When the (10-1) surface of CaBiO2F (P21/m) (ending in O over CaBi, from the bulk band edges) is calculated with HSE06, the surface electron affinity is 1.97 eV.
We ran r²SCAN+rVV10 on Cs4CdSb2 (R-3m) and found that its energy above hull is 0.0 meV/atom, its cohesive energy is 2.00 eV/atom, its density is 3.89 g/cm³ and its formation energy with spin-orbit coupling is -0.574 eV/atom.
We ran r2SCAN on MgPdPt4As (P4/mmm) and found that its formation energy is -0.53 eV per atom.
We ran r²SCAN+U on BaNiTeO6 (P312) and found that its rms displacement at 298 K (O, c) is 0.093 Å and its rms displacement at 298 K (O, perpendicular to c) is 0.085 Å.
When Fe substituting for Pd (13-fold site) in Pd6Sn2Te (P-62m) (1 in 18) is calculated with r²SCAN+rVV10, the density of states within about 0.4 eV of the Fermi level is 0.380 states/eV per atom, the spin polarisation near the Fermi level is -5.73 %, the net spin moment of the cell is 2.407 μB and the largest spin moment on one atom is 2.973 μB.
When RbFeH4 (C2/m) is calculated with r2SCAN, the magnetic moment is 0.00 μB per atom.
When LaSiScOxNy glass (La:Si:Sc = 37:36:27, O:N = 69:31) is calculated with r2SCAN (remark: a learned potential made the glass), the formation energy is -2.810 eV/atom.
When ReMoPAs3 (Cm) is calculated with r2SCAN, the formation energy is -0.18 eV per atom.